DFT results

| Formula | Space group | Method | Result |
|---|---|---|---|
| Rb2TeCl6 | I4/m | vdW-DF3-opt1 | unit cell volume 512.7 Å³; number of atoms in the cell 18; volume per atom 28.48 Å³ |
| Ba2LuOsO6 | Fm-3m | PBE | unit cell volume (40 atoms) 583.6 Å³ |
| TaSiGe | P4/nmm | PET-OMAD-S (machine-learned potential) | unit cell volume 95.04 Å³; number of formula units Z 2 |
| BaAg2Te2 | Pnma | HSE06+D3 | unit cell volume (Z = 4) 566.2 Å³ |
| LiCSe2 | P21/c | PBEsol | unit cell volume 320.1 Å³; number of atoms in the cell 16; volume per atom 20.00 Å³ |
| Sb4S3Te3 | Cm | PBE+D3(BJ) | unit cell volume 552.7 Å³; number of formula units Z 2; volume per atom 27.64 Å³ |
| Sr3Y2Cu2O5Se2 | I4/mmm | r²SCAN | unit cell volume 499.6 Å³; number of atoms in the cell 28; volume per atom 17.84 Å³ |
| half-Heusler TiPtGe | F-43m | PBE | unit cell volume 214.6 Å³; number of formula units Z 4 |
| CuTiO2(TeO3) | P-1 | r²SCAN+rVV10 | unit cell volume 212.6 Å³; number of atoms in the cell 16; volume per atom 13.29 Å³ |
| Ti2AsTe2 | R-3m | r²SCAN+rVV10 | unit cell volume (hexagonal axes) 345.5 Å³; number of formula units Z 3; volume per atom 23.03 Å³ |
| CaMg3Sc2Ag6 | I4mm | r²SCAN+D3(BJ)-ATM | unit cell volume (Z = 2) 470.0 Å³ |
| Ta3Nb5Pt2 | Amm2 | MS1 | unit cell volume 341.8 Å³; number of formula units Z 2; volume per atom 17.09 Å³ |